First-principles data

Q: What does revPBE give for RhPt [R3̄m, #166]?
A: The cell volume V (hexagonal axes, 6 atoms) is 90.29 Å³ and the volume per atom is 15.05 Å³.

Task: estimate the OFR2 result for OsNi₃As₄Se₄ [P1, #1].
Answer: cell volume V 199.9 Å³ and number of atoms in the cell 12

Q: What does r2SCAN+SOC give for Al₄MoTi₃ [C2/m, #12]?
A: The cell volume V (16 atoms) is 251.1 Å³ and the volume per atom is 15.69 Å³.

Q: What does r²SCAN give for Ba3Ir4Cd4 [I-43m]?
A: The cell volume V (22 atoms) is 568.9 Å³.

Task: estimate the r²SCAN result for Ni₂CoSc₃ [Cmmm, #65].
Answer: cell volume V 375.4 Å³ and number of formula units Z 4

Task: estimate the r²SCAN result for HgZnCdMgS₄ [Pmm2, #25].
Answer: cell volume V 186.5 Å³ and number of formula units Z 1

Q: What does PET-OMat-S (machine-learned potential) give for Al₂S₃ [I4₁md, #109]?
A: The cell volume V (20 atoms) is 491.0 Å³.

Q: What does r²SCAN give for ReTa₃S₆ [Pm, #6]?
A: The cell volume V is 173.9 Å³, the number of formula units Z is 1 and the volume per atom is 17.39 Å³.

Q: What does PET-MAD-S 1.6 (machine-learned potential) give for In₃RhMg₂ [R3̄m, #166]?
A: The cell volume V (hexagonal axes) is 374.9 Å³ and the number of atoms in the cell is 18.

Q: What does r2SCAN+rVV10 give for YbPo [Fm3̄m, #225]?
A: The cell volume V is 263.0 Å³, the number of formula units Z is 4 and the volume per atom is 32.88 Å³.

Q: What does r2SCAN+rVV10 give for Ba2SiS4 [Ama2]?
A: The cell volume V (Z = 4) is 783.7 Å³.

Q: What does r2SCAN+D4 give for BiAsS₃ [P2₁/c, #14]?
A: The cell volume V is 492.2 Å³ and the number of formula units Z is 4.

Q: What does r²SCAN give for Ni₇Ra₇LiKC₁₆ [Pm, #6]?
A: The cell volume V (32 atoms) is 710.7 Å³.

Q: What does PET-OMat-S (machine-learned potential) give for Nb₂Ta₆Zr [P3̄m1, #164]?
A: The cell volume V (Z = 1) is 168.8 Å³.

Task: estimate the PET-OMat-S (machine-learned potential) result for AuGaSeTe [I212121].
Answer: cell volume V 454.2 Å³ and number of formula units Z 4

Q: What does r2SCAN+D3(BJ) give for Zr₃CN₂ [C2/m, #12]?
A: The cell volume V (24 atoms) is 294.3 Å³.